Computed values

| Formula | Symmetry | Theory | Result |
|---|---|---|---|
| Sr₂Ni₃IrSb₄ | P4̄m2, no. 115 | r²SCAN | saturation magnetic polarisation J_s 0.007 T; spin polarisation at the Fermi level -3 % |
| Sc₂As | P4/nmm, no. 129 | r²SCAN | saturation magnetic polarisation J_s 0.064 T; spin polarisation at the Fermi level 13 % |
| Sc₃Si₂ | P4/mbm, no. 127 | r²SCAN | saturation magnetic polarisation J_s 0.072 T; spin polarisation at the Fermi level 9 % |
| Ta₁₂NbO₃₃ | C2, no. 5 | r²SCAN | saturation magnetic polarisation J_s 0.018 T; spin polarisation at the Fermi level -69 % |
| CuAl₂Se₃S | P1, no. 1 | r²SCAN | saturation magnetic polarisation J_s 0.072 T; spin polarisation at the Fermi level -89 % |
| Sr₈Ag₂P | C2/m, no. 12 | r2SCAN+rVV10 | saturation magnetic polarisation J_s 0.021 T; spin polarisation at the Fermi level -19 % |
| LiNpVO₆ | P1̄, no. 2 | r2SCAN+U | saturation magnetic polarisation J_s 0.090 T |
| YFe₁₁Si | C2/m, no. 12 | r²SCAN | saturation magnetic polarisation J_s 1.88 T; spin polarisation at the Fermi level -47 % |
| PuNH | F-43m | r²SCAN | saturation magnetic polarisation J_s 1.23 T |
| Rb₃UNp₂Se₆ | C2/m, no. 12 | r2SCAN+rVV10 | saturation magnetic polarisation J_s 0.33 T |
| CrFe₃Ir₄ | I4/mmm, no. 139 | r²SCAN | saturation magnetic polarisation J_s 0.13 T; spin polarisation at the Fermi level 2 % |
| LaScSi | I4/mmm, no. 139 | r²SCAN | saturation magnetic polarisation J_s 0.15 T; spin polarisation at the Fermi level 60 % |
| K₂BiF₈ | C2/m, no. 12 | r²SCAN | saturation magnetic polarisation J_s 0.058 T |
| Sr₂HfIrO₆ | Fm3̄m, no. 225 | r²SCAN | saturation magnetic polarisation J_s 0.089 T; spin polarisation at the Fermi level -98 % |
| PuZn₂P₂ | P3̄m1, no. 164 | r²SCAN | saturation magnetic polarisation J_s 0.74 T; spin polarisation at the Fermi level 59 % |
| MnTiTe₄ | P2/m, no. 10 | r2SCAN+rVV10 | saturation magnetic polarisation J_s 0.24 T; spin polarisation at the Fermi level 59 % |
| MgFe4Al8 | I4/mmm | r²SCAN | saturation magnetic polarisation J_s 0.47 T; spin polarisation at the Fermi level -29 % |
| Na₇Co₂O₆ | Cc, no. 9 | r2SCAN+U | saturation magnetic polarisation J_s 0.055 T |
| Na2BaNpF8 | I-4m2 | r²SCAN | saturation magnetic polarisation J_s 0.19 T |
| Np₃Rh₄P₄ | Immm, no. 71 | r²SCAN | saturation magnetic polarisation J_s 0.24 T; spin polarisation at the Fermi level 8 % |
| CaLaMnSnO₆ | P1, no. 1 | r2SCAN+U | saturation magnetic polarisation J_s 0.37 T |
| Rb₃Li₂UBr₉ | P3̄m1, no. 164 | r2SCAN+U | saturation magnetic polarisation J_s 0.046 T |
| EuMn2Sb2 | P-3m1 | r2SCAN+rVV10 | saturation magnetic polarisation J_s 0.61 T; spin polarisation at the Fermi level 86 % |